LaSb₂ in #129 was studied in DFT-r2SCAN (remark: doubtful: it relaxed to a cell whose proportions differ from the given one's by over 8%), where its conventional cell volume equals 186.9 Å³, its number of atoms in the cell equals 6 and its volume per atom equals 31.14 Å³.
2H-WSe₂ was studied in rev-vdW-DF2, where its conventional cell volume (6 atoms) equals 123.7 Å³.
Within BLYP, AlNb in #123 is found to have a conventional cell volume (Z = 1) of 34.88 Å³ and a volume per atom of 17.44 Å³.
GaCd₃Au₄Mg₄ in #215 was studied in DFT-r2SCAN, where its conventional cell volume equals 259.8 Å³ and its number of atoms in the cell equals 12.
Within r2SCAN+D3(BJ), hcp Al in P63/mmc (remark: doubtful: the k-mesh, or the interpolation on it, may be too coarse) is found to have a conventional cell volume (2 atoms) of 31.31 Å³ and a volume per atom of 15.66 Å³.
YPd4Cu2Si in R-3m was studied in PET-OMAD-S (machine-learned potential), where its conventional cell volume (hexagonal axes) equals 356.6 Å³ and its number of formula units Z equals 3.
Al₄NiCoRu₂ in #99 was studied in HISS+SOC, where its conventional cell volume (8 atoms) equals 97.89 Å³ and its volume per atom equals 12.24 Å³.
Cd2SeTe in P-4m2 was studied in DFT-PBEsol, where its conventional cell volume (4 atoms) equals 124.6 Å³.
Pt₅Co in #123 was studied in EAM (force field), where its conventional cell volume equals 85.95 Å³, its number of atoms in the cell equals 6 and its volume per atom equals 14.32 Å³.
Bi₂Te₃ in #8 was studied in DFT (LDA), where its conventional cell volume equals 337.2 Å³ and its number of atoms in the cell equals 10.
Within DFT-HSE06, IrW₃ in #223 is found to have a conventional cell volume of 123.3 Å³ and a number of atoms in the cell of 8.
Within PET-OMat-S (machine-learned potential), GaAlAsSb in R3m is found to have a conventional cell volume (hexagonal axes, 12 atoms) of 320.3 Å³.
Al₄Rh₂Mn in #166 was studied in PET-OMat-S (machine-learned potential), where its conventional cell volume (hexagonal axes, 21 atoms) equals 312.9 Å³.
Within DFT-r2SCAN, Nd3Ga3Ge2O10S3 in P-62c is found to have a conventional cell volume of 644.7 Å³ and a number of atoms in the cell of 42.
Within rev-vdW-DF2, VNbHfSi₆ in #3 is found to have a conventional cell volume of 131.7 Å³ and a number of formula units Z of 1.
Within GFN1-xTB (tight binding), SnZr₄S₁₀ in #12 (remark: doubtful: it relaxed to a cell whose proportions differ from the given one's by over 8%) is found to have a conventional cell volume of 621.6 Å³ and a number of atoms in the cell of 30.